First-principles data

Zr₄PdCu₃ [Cm, monoclinic]; DFT (r2SCAN); formation energy from the elements -0.27 eV atom⁻¹
TbLu₃Fe₄Si₈ [Pmm2, orthorhombic]; DFT (r2SCAN); formation energy from the elements -0.56 eV atom⁻¹
LiLu2NbO6 [R3]; r2SCAN+D3(BJ)-ATM (remark: doubtful: it includes the strain energy of another functional's geometry); formation energy from the elements -3.32 eV atom⁻¹
BaNiAl₆ [P4/mmm, tetragonal]; DFT (r2SCAN); formation energy from the elements -0.31 eV atom⁻¹
Co₃NiRh₄ [I4/mmm, tetragonal]; DFT (r2SCAN); formation energy from the elements 0.01 eV atom⁻¹
Sr₂Pt₆BSb [R3̄m, rhombohedral]; DFT (r2SCAN); formation energy from the elements -0.74 eV atom⁻¹
Ta₂V₂AuC₃ [P6₃/mmc, hexagonal]; DFT (r2SCAN); formation energy from the elements -0.56 eV atom⁻¹
TaPd2Cu [Pmmn]; DFT (r2SCAN); formation energy from the elements -0.32 eV atom⁻¹